Calculated properties

HfTiB4 in Pmmm by PBEsol -> mean linear thermal expansivity at 300 K 4.761 ×10⁻⁶ K⁻¹, mean Gruneisen parameter ⟨γ⟩ (300 K) 1.334, isobaric heat capacity Cp at T = 300 K 92.82 J/(mol K), entropy at 298.15 K 69.84 J/(mol K)
Th2RuSi3 in Fmmm by PET-MAD, by thermodynamic integration -> m.p. (universal ML force field) 1812 K, heat of fusion by a universal potential 172.8 kJ/mol, ΔV_fus/V from a universal MLIP 5.1 %
wurtzite ZnS in P63mc, started as wurtzite by PBEsol -> entropy at 298.15 K 58.94 J/(mol K); vs measured: ZnS (phase not stated): standard entropy = 57.7 J/(mol K) (298 K)
defect chalcopyrite cadmium aluminum selenide (CdAl2Se4) by PET-OMAD-S (machine-learned potential) -> lowest Γ-point phonon frequency excluding acoustic modes (imaginary reported as negative) 63.44 cm^-1, mean linear thermal expansivity at 300 K 8.149 ×10⁻⁶ K⁻¹, mean Gruneisen parameter ⟨γ⟩ (300 K) 0.578, isobaric heat capacity Cp at T = 300 K 161.35 J/(mol K), entropy at 298.15 K 245.14 J/(mol K)
half-Heusler hafnium nickel tin (HfNiSn) by PET-OMAD-S (machine-learned potential) -> mean linear thermal expansivity at 300 K 8.387 ×10⁻⁶ K⁻¹, mean Gruneisen parameter ⟨γ⟩ (300 K) 1.462, isobaric heat capacity Cp at T = 300 K 71.70 J/(mol K), entropy at 298.15 K 101.76 J/(mol K)
ThTiO4 in I41/a by PBEsol, harmonic -> PBEsol first phonon gap edge ratio (upper/lower, 1 if gapless) 1.03, E_ZPE from PBEsol phonons 63.3 meV atom⁻¹, phonon entropy at 298 K calculated with the PBEsol functional 126.0 J/(mol K)
Sc2GaN3 in I4/mmm by PBEsol -> lowest Γ-point phonon frequency excluding acoustic modes (imaginary reported as negative) 55.43 cm^-1, mean linear thermal expansivity at 300 K 12.74 ×10⁻⁶ K⁻¹, α⊥c(300 K) 16.01 ×10⁻⁶ K⁻¹, αc at 300 K 6.210 ×10⁻⁶ K⁻¹, mean Gruneisen parameter ⟨γ⟩ (300 K) 2.654, isobaric heat capacity Cp at T = 300 K 120.66 J/(mol K)
half-Heusler TiPtGe in F-43m, under 12 GPa pressure by PET-OMAD-S (machine-learned potential) -> lowest Γ-point phonon frequency excluding acoustic modes (imaginary reported as negative) 225.5 cm^-1, mean linear thermal expansivity at 300 K 5.234 ×10⁻⁶ K⁻¹, mean Gruneisen parameter ⟨γ⟩ (300 K) 1.458, isobaric heat capacity Cp at T = 300 K 68.58 J/(mol K), entropy at 298.15 K 86.04 J/(mol K)
Zr7B10N2 in R-3m by PBEsol, harmonic, at constant volume -> vibrational heat capacity at 298 K from PBEsol harmonic phonon calculations 315 J/(mol K)
TbRu2CP in Cmcm by PBEsol, quasi-harmonic to first order, at constant pressure, with the electrons' part, if any -> molar heat capacity Cp at 300 K using the PBEsol functional 107.0 J/(mol K)
water (H2O) in Pca21 by r2SCAN+rVV10, harmonic, at constant volume -> r²SCAN-calculated harmonic lattice heat capacity Cv at 298 K 32.7 J/(mol K); vs measured: H2O (ice, P63/mmc): heat capacity = 36.6 J/(mol K) (273 K)
CdZnS2 in P3m1 by PBEsol -> entropy at 298.15 K 133.48 J/(mol K)